At the HSE06 level, TaV2TiSi4 (#25) shows a computed energy band gap of 0.00 eV.
According to HSE06, Bi3SbTe6 (#166) has a computed energy band gap of 0.71 eV.
At the r2SCAN level, Na6P4O10·4H2O (#2) shows a computed energy band gap of 4.07 eV.
According to HSE06, NpCrNa2Se4 (#10) has a computed energy band gap of 0.50 eV.
According to r2SCAN+rVV10, Cu2Bi2SrO4Te2 (#139) has a computed energy band gap of 0.00 eV.
According to HSE06, BiAlBa2O6 (#225) has a computed energy band gap of 1.19 eV.
As measured, Bi2Te3 (R-3m) has a band gap of 0.13 eV (trigonal). At the HSE06+D3 level, alpha-Bi2Te3 shows a computed energy band gap of 0.80 eV.
At the HSE06 level, VCaP4O12 (#15) shows a computed energy band gap of 3.95 eV.
At the HSE06 level, ZrHfLa2N2O4 (#5) shows a computed energy band gap of 3.29 eV.
At the r2SCAN level, Sc2Ti2O7 (Fd-3m) (at 4 GPa) shows a computed energy band gap of 2.79 eV.
According to HSE06, C18H24MgN2O10 (#2) has a computed energy band gap of 4.17 eV.
According to DD-RSH-CAM with spin-orbit coupling, Ga2SbP (I-42d) has a computed energy band gap of 1.52 eV.
According to r2SCAN+rVV10, WTa5Se2 (#99) (nonmagnetic calculation) has a computed energy band gap of 0.00 eV.
At the r2SCAN+rVV10 level, SnSc2K2S6 (#12) shows a computed energy band gap of 1.57 eV.
According to HSE06, Pa2H2Te3 (#71) has a computed energy band gap of 0.26 eV.
According to r2SCAN+U, NpFr3Cl6 (#12) has a computed energy band gap of 2.84 eV.